compound; symmetry; theory; remark; excess enthalpy over a mechanical mixture of C2/m TaTe2 and C2/m TaSe2 [meV per atom]
Ta3Te2Se4; Cm; MACE-MPA-0 (machine-learned potential); doubtful: it includes the strain energy of another functional's geometry; 13.73